{"compound": "Ba3(BO3)P", "space_group": "P63/mmc", "system": "C dopant on a P site (C(P))", "method": "r²SCAN with HSE06 band edges", "(+/2+) CTL below the CBM [eV]": 2.16, "(0/+) CTL above the VBM [eV]": 0.73, "(0/+) CTL below the CBM [eV]": 1.54, "(−/0) CTL above the VBM [eV]": 1.40, "(−/0) CTL below the CBM [eV]": 0.87}
{"compound": "HfTiO4 (hafnium titanate)", "space_group": "P21212", "method": "DFT-r2SCAN", "remark": "signs depend on the cell's orientation", "linear electrooptic coefficient r41 (electronic only) [pm/V]": 0.40, "linear electrooptic coefficient r52 (electronic only) [pm/V]": 0.40, "linear electrooptic coefficient r63 (electronic only) [pm/V]": 0.36}